crystal; space group; theory; remark; result
zinc gallium oxide (Zn2Ga2O5); #2; r2SCAN meta-GGA; -; total spin moment per formula unit 0.00 μB
lithium cadmium tin sulfide (Li2CdSnS4); #12; HSE06+D3; -; total magnetic moment per formula unit 0.00 μB
KCdZn2(BO3)2F; #163; r2SCAN meta-GGA; -; total magnetic moment per formula unit 0.00 μB
Ba2CuCl4I2; #139; SCAN; another spin order may be lower; total magnetic moment 1.00 μB/formula unit
calcium rhodium iridium antimonide (Ca2Rh3IrSb4); #115; r2SCAN meta-GGA; -; total magnetic moment 0.21 μB per formula unit
TlMoF4; C2; r2SCAN meta-GGA; -; total spin moment 0.00 μB per formula unit
Sc7In2B10Sb; #156; r2SCAN meta-GGA; -; total magnetic moment per formula unit 0.00 μB
Ti5Sn3; P63/mcm; DFT-LDA; -; total spin moment 0.00 μB per formula unit